First-principles data

According to r²SCAN with spin-orbit coupling, self-consistent, WFeB (space group Pnma) has a K (self-consistent r2SCAN+SOC) of 3.60 MJ/m³ and a MAE per magnetic atom (r2SCAN, self-consistent) of 0.705 meV.